First-principles data

NaNCO in R-3 by r2SCAN+D3(BJ)-ATM -> volume of the unit cell (hexagonal axes, 72 atoms) 1254 Å³
K2CrO4 in Pnma by AM05 -> unit cell volume (Z = 4) 483.3 Å³
Lu2S2Se in Immm by optB88-vdW -> volume of the unit cell (10 atoms) 256.0 Å³, volume per atom 25.60 Å³
Ba₂ZrSnO₆ in P4/mmm by MACE-MPA-0 (machine-learned potential) -> conventional cell volume 150.5 Å³, number of formula units Z 1, volume per atom 15.05 Å³
Ba4AgAs in P2/m by vdW-DF2 -> unit cell volume 301.7 Å³, number of atoms in the cell 6, volume per atom 50.28 Å³
Mn₁₂Ge₅ in I4/m by r2SCAN meta-GGA -> unit cell volume 475.3 Å³, number of atoms in the cell 34
CrAsO₃ in R-3 by r2SCAN+rVV10 -> conventional cell volume (hexagonal axes) 385.8 Å³, number of atoms in the cell 30, volume per atom 12.86 Å³
CaLa₃Pd₂Zn₄ in C2 by SG4 -> volume of the conventional unit cell (Z = 2) 438.8 Å³
Si₂SeS₃ in P4₂/nmc by r2SCAN+rVV10 -> cell volume V 557.3 Å³, number of atoms in the cell 24
Rb₂RuO₂Cl₄ in I4/mmm by DFT-LDA -> unit cell volume (Z = 2) 409.6 Å³
USb₂ in P4/nmm by r2SCAN+rVV10 -> unit cell volume (Z = 2) 164.7 Å³
Ti3AlN in Cmcm by DFT-LDA -> volume of the conventional unit cell 264.4 Å³, number of atoms in the cell 20
In₂Al₄P₃As₃ in Cm by WC -> unit cell volume 567.1 Å³, number of formula units Z 2, volume per atom 23.63 Å³
hexagonal Sb₂Te by r2SCAN+rVV10 -> cell volume V (Z = 3) 286.1 Å³
U₂PN₂ in P-3m1 by HSE06 hybrid DFT (remark: doubtful) -> volume of the conventional unit cell 82.64 Å³, number of formula units Z 1, volume per atom 16.53 Å³
MnIr₅ in Cmmm by r2SCAN meta-GGA -> volume of the unit cell (Z = 2) 168.4 Å³
galena (PbS) in Fm-3m by r2SCAN meta-GGA -> cell volume (8 atoms) 213.2 Å³
Ti2Nb2SeS in Imma by optB88-vdW -> volume of the conventional unit cell (24 atoms) 438.2 Å³, volume per atom 18.26 Å³
ZrRh₅ in P2/m by DFT (PBEsol) -> volume of the unit cell 86.91 Å³, number of formula units Z 1
Zr₂TiS₂Se₄ in P3m1 by DFT-LDA -> cell volume V 192.6 Å³, number of atoms in the cell 9
L10 NiFe in P4/mmm by LAK -> volume of the unit cell 23.73 Å³, number of atoms in the cell 2
Sc₃PaS₆ in P2₁/m by r2SCAN meta-GGA -> unit-cell volume (Z = 2) 408.2 Å³
polar orthorhombic ZrO₂ by PET-MAD-S 1.6 (machine-learned potential) -> conventional cell volume 136.4 Å³, number of formula units Z 4
BaC₂O₂N₂ in R-3c by r2SCAN meta-GGA -> unit cell volume (hexagonal axes) 1777 Å³, number of formula units Z 18